BaPd(SO4)2 (C2/m) by r²SCAN -> first-neighbor distance r(S–O) 1.45 Å, first-neighbor distance r(Pd–O) 2.02 Å, first-neighbor distance r(Ba–O) 2.72 Å
LiHfAl6 (P4/mmm, tetragonal) by r²SCAN -> shortest Al–Al bond length 2.81 Å, first-neighbor distance r(Li–Al) 2.81 Å, first-neighbor distance r(Hf–Al) 2.84 Å
K2SnBr4 (P21212) by r2SCAN+rVV10 -> first-neighbor distance r(Sn–Br) 2.93 Å, first-neighbor distance r(K–Br) 3.22 Å
Sr3RhN3 (P63/m, hexagonal) by r²SCAN -> first-neighbor distance r(Rh–N) 1.89 Å, first-neighbor distance r(Sr–N) 2.66 Å
beta-NiUO4 by r2SCAN+U -> first-neighbor distance r(U–O) 1.96 Å, first-neighbor distance r(Ni–O) 1.99 Å
CuGaO2 (Pna21) by r²SCAN -> first-neighbor distance r(Ga–O) 1.85 Å, first-neighbor distance r(Cu–O) 1.96 Å
Cs2Te2O5 (Pbca, orthorhombic) by r²SCAN -> first-neighbor distance r(Te–O) 1.83 Å, first-neighbor distance r(Cs–O) 3.07 Å
SrAg2SeS (I4cm) by r2SCAN+rVV10 -> first-neighbor distance r(Ag–S) 2.60 Å, first-neighbor distance r(Ag–Se) 2.61 Å, first-neighbor distance r(Sr–Se) 2.98 Å
RbLiSrI4 (P21/m) by r2SCAN+rVV10 -> first-neighbor distance r(Li–I) 2.67 Å, first-neighbor distance r(Sr–I) 3.26 Å, first-neighbor distance r(Rb–I) 3.52 Å
Y2Ni2Pt (Immm, orthorhombic) by r²SCAN -> shortest Ni–Ni bond length 2.37 Å, first-neighbor distance r(Ni–Pt) 2.58 Å, first-neighbor distance r(Y–Ni) 2.77 Å
Ge2SbTe4 (C2/m, monoclinic) by r2SCAN+rVV10 -> first-neighbor distance r(Ge–Te) 2.82 Å, first-neighbor distance r(Sb–Te) 3.03 Å
Tm5Zr3Ni16As12 (P-62m, hexagonal) by r²SCAN -> first-neighbor distance r(Ni–As) 2.24 Å, first-neighbor distance r(Zr–As) 2.65 Å, first-neighbor distance r(Tm–As) 2.91 Å
Ti2VZnN (P4/mmm, tetragonal) by r²SCAN -> first-neighbor distance r(V–N) 1.95 Å, first-neighbor distance r(Ti–N) 2.06 Å, first-neighbor distance r(Ti–Zn) 2.84 Å
Fr4Pa3Si4O17 (C2/m, monoclinic) by r²SCAN -> first-neighbor distance r(Si–O) 1.63 Å, first-neighbor distance r(Pa–O) 2.09 Å, first-neighbor distance r(Fr–O) 3.03 Å
C4H12N10O8 (P-1, triclinic) by r2SCAN+rVV10 -> first-neighbor distance r(H–O) 0.97 Å, first-neighbor distance r(H–N) 1.02 Å, first-neighbor distance r(O–N) 1.22 Å, first-neighbor distance r(C–N) 1.33 Å, shortest N–N bond length 1.33 Å
PbLu2S4 (Pnma, orthorhombic) by r²SCAN -> first-neighbor distance r(Lu–S) 2.65 Å, first-neighbor distance r(Pb–S) 2.99 Å
SrPd2Al (Pmmn) by r²SCAN -> first-neighbor distance r(Pd–Al) 2.55 Å, first-neighbor distance r(Sr–Pd) 3.24 Å
U3Si2C2 (I4/mmm, tetragonal) by r²SCAN -> first-neighbor distance r(Si–C) 1.89 Å, first-neighbor distance r(U–C) 2.26 Å, first-neighbor distance r(U–Si) 3.03 Å
IrSF (R3m, rhombohedral) by r2SCAN+rVV10 -> first-neighbor distance r(Ir–S) 2.24 Å, first-neighbor distance r(Ir–F) 2.27 Å
Y6Au2C (P21/c, monoclinic) by r²SCAN -> first-neighbor distance r(Y–C) 2.45 Å, first-neighbor distance r(Y–Au) 2.91 Å
Y2Mg3Zn3 (R3m, rhombohedral) by r²SCAN -> first-neighbor distance r(Mg–Zn) 2.86 Å, first-neighbor distance r(Y–Zn) 2.87 Å, shortest Mg–Mg bond length 3.01 Å
antiperovskite Sr3GeO (Pnma, orthorhombic) by r2SCAN+rVV10 -> first-neighbor distance r(Sr–O) 2.54 Å, first-neighbor distance r(Sr–Ge) 3.18 Å
CaLa2RuC4 (C2/m) by r²SCAN -> shortest C–C bond length 1.32 Å, first-neighbor distance r(Ru–C) 1.99 Å, first-neighbor distance r(La–C) 2.59 Å, first-neighbor distance r(Ca–C) 2.73 Å
Zn2Si2SbAs3 (C2, monoclinic) by r²SCAN -> first-neighbor distance r(Si–As) 2.37 Å, first-neighbor distance r(Zn–As) 2.44 Å, first-neighbor distance r(Si–Sb) 2.55 Å